Simulation summary

1. Hf5NbN6 [P2/m, monoclinic]: PET-OMat-S (machine-learned potential) volume of the conventional unit cell (Z = 1) 138.8 Å³
2. Ba2Ce4Rh11 [P-3m1]: DFT (PBE) volume of the unit cell 344.8 Å³, number of formula units Z 1, volume per atom 20.28 Å³
3. L12 AuCu3 [Pm-3m, cubic]: DFT (PBEsol) unit cell volume (Z = 1) 51.27 Å³
4. Au2O3Se3S [P1]: r2SCAN+rVV10 cell volume V 1224 Å³, number of formula units Z 7, volume per atom 19.43 Å³